Simulation summary

| crystal | space group | functional | remark | result |
|---|---|---|---|---|
| MnCu4Hg5 | P4/mmm | DFT (PBEsol) | - | unit cell volume (Z = 1) 160.9 Å³; volume per atom 16.09 Å³ |
| Li8ZrO6 | R-3 | rigid-ion Morse (force field) | - | cell volume V (hexagonal axes, 45 atoms) 411.5 Å³ |
| ZnCN2 | R-3m | r2SCAN meta-GGA | - | cell volume V (hexagonal axes) 127.1 Å³; number of formula units Z 3 |
| MgTi2N3 | P-3m1 | DFT (PBEsol) | - | unit-cell volume 57.12 Å³; number of atoms in the cell 6 |
| Lu2IrAl3 | P63/mmc | r2SCAN meta-GGA | - | unit cell volume 217.1 Å³; number of atoms in the cell 12 |
| ordered Ba0.5Ca0.5ZrO3 | Cmmm | rigid-ion Morse (force field) | - | cell volume 283.9 Å³; number of atoms in the cell 20; volume per atom 14.20 Å³ |
| AgZnGaPo3 | Cm | r²SCAN+rVV10 | - | volume of the conventional unit cell (12 atoms) 391.3 Å³ |
| ScHfRuIn | P4mm | SCAN | - | cell volume V 75.75 Å³; number of atoms in the cell 4 |
| PbSi7C8 | P3m1 | DFT-LDA | - | unit cell volume (Z = 1) 176.1 Å³ |
| Li2PbSnS2Se2 | P2 | HSE06 hybrid DFT | - | unit-cell volume 384.4 Å³; number of formula units Z 2; volume per atom 24.02 Å³ |
| CaMnBiBr | Pmm2 | DFT (PBEsol) | not the ground state | unit cell volume 114.1 Å³; number of formula units Z 1 |
| CsTl2BiF6 | R3 | r2SCAN meta-GGA | doubtful: two programs disagree under PBEsol | unit cell volume (hexagonal axes) 665.3 Å³; number of formula units Z 3 |